First-principles data

trigonal La2BaSe3 (space group P-3m1, #164), neutral selenium vacancy defect (v_Se) (next to 3 Ba and 3 La), 24 atoms per supercell | DFT-r2SCAN | mean density of states in a window of roughly ±0.4 eV centred on E_F 0.523 states/eV per atom
orthorhombic ordered CaMgAu2Al0.5Ga0.5 (space group C222, #21) | WC | mean density of states in a window of roughly ±0.4 eV centred on E_F 0.442 states/eV per atom
Ti2In (space group Cmcm), Mg substituting for In, 1 in 12 | optPBE-vdW | mean density of states in a window of roughly ±0.4 eV centred on E_F 1.193 states/eV per atom
rhombohedral In6Au2AgNi3Pd3 (space group R3, #146) | DFT-r2SCAN | mean density of states in a window of roughly ±0.4 eV centred on E_F 0.467 states/eV per atom | mixing enthalpy with respect to P3m1 PdNiAuIn2 and P3m1 PdNiAgIn2 0.883 meV per atom
tetragonal ordered MnFe2Si0.5Ge0.5 (space group P4/mmm, #123), 1/1 superlattice | AM05 | mean density of states in a window of roughly ±0.4 eV centred on E_F 0.913 states/eV per atom | spin polarisation of the electronic states near the Fermi level -21.05 % | largest local spin magnetic moment μ_spin 2.345 μB
Sc3Zr (space group P-6m2), Nb substituting for Zr, 1 in 9 | vdW-DF2 | mean density of states in a window of roughly ±0.4 eV centred on E_F 1.648 states/eV per atom
trigonal Nb2TaSiC4 (space group P3m1, #156), P3m1 configuration, 30% heteroatomic pairs | DFT-PBEsol | mean density of states in a window of roughly ±0.4 eV centred on E_F 0.410 states/eV per atom | total energy with respect to the P3m1 configuration with 40% unlike-atom pairs -4.857 meV per atom
trigonal Al2W3Ti3C4 (space group P3m1, #156), molybdenum substituting for titanium (Mo_Ti) (site 3 of 3), with 16.7% molybdenum | DFT (LDA) | mean density of states in a window of roughly ±0.4 eV centred on E_F 0.491 states/eV per atom
monoclinic Ni2CuPt3Nb6 (space group C2/m, #12), P = 20 GPa | rev-vdW-DF2 | mean density of states in a window of roughly ±0.4 eV centred on E_F 0.611 states/eV per atom
monoclinic Pt6Fe3Sc2Zr (space group C2/m, #12) | r2SCAN+rVV10 | mean density of states in a window of roughly ±0.4 eV centred on E_F 0.420 states/eV per atom | spin polarisation of the electronic states near the Fermi level -68.66 % | largest local spin magnetic moment μ_spin 2.890 μB
orthorhombic Pd3PtMg2 (space group Cmmm, #65), neutral interstitial boron (B_i), 36 atoms per supercell | HISS | mean density of states in a window of roughly ±0.4 eV centred on E_F 0.268 states/eV per atom
tetragonal Au4RhY5 (space group P4/mmm, #123), neutral antisite yttrium on the gold sublattice (Y_Au) (8-fold site), 40 atoms per supercell | DFT-HSE06 | mean density of states in a window of roughly ±0.4 eV centred on E_F 0.539 states/eV per atom
CuAl2-type NiTa2 | LAK | mean density of states in a window of roughly ±0.4 eV centred on E_F 0.810 states/eV per atom
CaAgZnSi2 (space group C2) | AM05 | mean density of states in a window of roughly ±0.4 eV centred on E_F 0.215 states/eV per atom
trigonal W3Nb2Si3C8 (space group P3m1, #156), gallium substituting for silicon (Ga_Si) (site 1 of 3), with 16.7% gallium | MS-B86bl | mean density of states in a window of roughly ±0.4 eV centred on E_F 0.428 states/eV per atom
Sn5Ge7 (space group P2), In substituting for Ge (site 4 of 4), 1 in 14 | MS-B86bl | mean density of states in a window of roughly ±0.4 eV centred on E_F 0.151 states/eV per atom
rhombohedral Ni9Ta2Y (space group R-3m, #166) | DFT-PBEsol | mean density of states in a window of roughly ±0.4 eV centred on E_F 1.030 states/eV per atom
rhombohedral IrCo3Au4Te8 (space group R-3m, #166) | r2SCAN+rVV10 | mean density of states in a window of roughly ±0.4 eV centred on E_F 0.300 states/eV per atom
tetragonal SnAlRu2 (space group P4/mmm, #123) | rMS-RPBEl | mean density of states in a window of roughly ±0.4 eV centred on E_F 0.475 states/eV per atom
cubic Ge3As4 (space group Fd-3m, #227) | DFT (LDA) | mean density of states in a window of roughly ±0.4 eV centred on E_F 0.577 states/eV per atom
monoclinic TaSn2VTe5Se3 (space group Pm, #6) | vdW-DF-cx | mean density of states in a window of roughly ±0.4 eV centred on E_F 0.504 states/eV per atom
cubic AlZnCoRh (space group F-43m, #216), neutral aluminum vacancy defect (v_Al), 32 atoms per supercell | DFT-r2SCAN | mean density of states in a window of roughly ±0.4 eV centred on E_F 0.444 states/eV per atom | spin polarisation of the electronic states near the Fermi level -40.81 % | M_tot per cell 7.265 μB | largest local spin magnetic moment μ_spin 1.364 μB
NbIr (space group P4/mmm) | vdW-DF-cx | mean density of states in a window of roughly ±0.4 eV centred on E_F 0.817 states/eV per atom
orthorhombic BiAgPd3Ni3 (space group Amm2, #38), FM | DFT-r2SCAN | mean density of states in a window of roughly ±0.4 eV centred on E_F 0.827 states/eV per atom | spin polarisation of the electronic states near the Fermi level -50.76 % | largest local spin magnetic moment μ_spin 0.515 μB